compound, symmetry, case, theory, remark, result
α-quartz SiO₂, P3₂21, S_{O}-Fᵢ associate, DFT (r2SCAN), F_i can rearrange into a lower defect, binding energy (energy released on pairing) for (S_{O}–Fᵢ) (q = +1) formed from S_{O} (q = +1) + Fᵢ (q = 0) 2.59 eV; binding energy (energy released on pairing) for (S_{O}–Fᵢ) (q = 0) formed from S_{O} (q = 0) + Fᵢ (q = 0) 2.02 eV; binding energy (energy released on pairing) for (S_{O}–Fᵢ) (q = -1) formed from S_{O} (q = 0) + Fᵢ (q = -1) 0.45 eV
hexagonal La₂O₃, P3̄m1, Hf_{La}-Y_{La} associate, hybrid DFT (HSE06), -, binding energy (energy released on pairing) for (Hf_{La}–Y_{La}) (q = +1) formed from Hf_{La} (q = +1) + Y_{La} (q = 0) 0.17 eV
monoclinic Ga₂O₃, -, Si_{Ga}-Oᵢ associate, DFT (r2SCAN), -, binding energy (energy released on pairing) for (Si_{Ga}–Oᵢ) (q = +1) formed from Si_{Ga} (q = +1) + Oᵢ (q = 0) 0.13 eV; binding energy (energy released on pairing) for (Si_{Ga}–Oᵢ) (q = -1) formed from Si_{Ga} (q = +1) + Oᵢ (q = -2) 1.01 eV
4H-SiC, -, Ga_{Si}-Ti_{Si} associate, hybrid DFT (HSE06), -, binding energy (energy released on pairing) for (Ga_{Si}–Ti_{Si}) (q = 0) formed from Ga_{Si} (q = 0) + Ti_{Si} (q = 0) 0.03 eV; binding energy (energy released on pairing) for (Ga_{Si}–Ti_{Si}) (q = -1) formed from Ga_{Si} (q = -1) + Ti_{Si} (q = 0) 0.07 eV
anatase (TiO₂), -, N_{O}-Va_{O} associate, hybrid DFT (HSE06), N_O–v_O(+1) is lower with its parts further apart; a level of N_O–v_O may be missing, binding energy (energy released on pairing) for Fermi level at the conduction band minimum 0.15 eV; binding energy (energy released on pairing) for neutral defects 2.12 eV
rutile GeO₂, P4₂/mnm, F_{O}-Hᵢ associate, PBE0, -, binding energy (energy released on pairing) for (F_{O}–Hᵢ) (q = +2) formed from F_{O} (q = +1) + Hᵢ (q = +1) -0.29 eV
C-type Y₂O₃, -, Ge_{Y}-Va_{Y} associate, hybrid DFT (HSE06), Ge_Y–v_Y(+2) can rearrange into a lower defect; the host may rearrange around Ge_Y–v_Y(+2); a lower state of Ge_Y–v_Y(+2) may be missing; the host may rearrange around v_Y(+2); a lower state of v_Y(+2) may be missing, binding energy (energy released on pairing) for Fermi level at the host's own trapped hole's level 0.40 eV
Si2N2O, Cmc21, B on Si's site next to B on Si's site, PBE0, the host may rearrange around B_Si–B_Si(+1), binding energy (energy released on pairing) for (B_{Si}–B_{Si}) (q = +1) formed from B_{Si} (q = 0) + B_{Si} (q = +1) 2.07 eV
baddeleyite-type HfO₂, -, C_{O}-In_{Hf} associate, hybrid DFT (HSE06), the host may rearrange around C_O–In_Hf(+5); the host may rearrange around C_O(+6); C_O(+6) may not be converged, binding energy (energy released on pairing) for (C_{O}–In_{Hf}) (q = +5) formed from C_{O} (q = +6) + In_{Hf} (q = -1) 1.96 eV
m-ZrO₂, -, Sc_{Zr}-Si_{Zr} associate, DFT (r2SCAN), some electrons of Sc_Zr–Si_Zr(-3) may be the host's own; some electrons of Si_Zr(-2) may be the host's own, binding energy (energy released on pairing) for (Sc_{Zr}–Si_{Zr}) (q = -3) formed from Sc_{Zr} (q = -1) + Si_{Zr} (q = -2) -0.09 eV
α-Al₂O₃, R3̄c, Y_{Al}-Va_{O} associate, hybrid DFT (HSE06), a lower state of Y_Al–v_O(+3) may be missing, binding energy (energy released on pairing) for Fermi level at the valence band maximum 0.79 eV
HfSiO₄, I4₁/amd, Va_{Hf}-Hᵢ associate, hybrid DFT (HSE06), -, binding energy (energy released on pairing) for neutral defects 6.38 eV
β-Si₃N₄, -, Al_{Si}-B_{Si} associate, DFT (r2SCAN), -, binding energy (energy released on pairing) for (Al_{Si}–B_{Si}) (q = -1) formed from Al_{Si} (q = -1) + B_{Si} (q = 0) 0.32 eV; binding energy (energy released on pairing) for (Al_{Si}–B_{Si}) (q = -2) formed from Al_{Si} (q = -1) + B_{Si} (q = -1) -0.56 eV
GaN, -, In_{Ga}-Mn_{Ga} associate, hybrid DFT (HSE06), -, binding energy (energy released on pairing) for Fermi level at the valence band maximum 0.11 eV; binding energy (energy released on pairing) for Fermi level in the middle of the gap 0.13 eV; binding energy (energy released on pairing) for Fermi level at the conduction band minimum -0.02 eV; binding energy (energy released on pairing) for neutral defects 0.13 eV
wurtzite AlN, P63mc, B on Al's site next to C on N's site, hybrid DFT (HSE06), -, binding energy (energy released on pairing) for (B_{Al}–C_{N}) (q = +2) formed from B_{Al} (q = +1) + C_{N} (q = +1) 1.79 eV; binding energy (energy released on pairing) for (B_{Al}–C_{N}) (q = 0) formed from B_{Al} (q = 0) + C_{N} (q = 0) 0.78 eV; binding energy (energy released on pairing) for (B_{Al}–C_{N}) (q = -1) formed from B_{Al} (q = 0) + C_{N} (q = -1) 0.47 eV
α-SnO, P4/nmm, N on O's site next to a vacancy of O, hybrid DFT (HSE06), -, binding energy (energy released on pairing) for (N_{O}–Va_{O}) (q = +1) formed from N_{O} (q = -1) + Va_{O} (q = +2) 0.61 eV; binding energy (energy released on pairing) for (N_{O}–Va_{O}) (q = -1) formed from N_{O} (q = -1) + Va_{O} (q = 0) 0.15 eV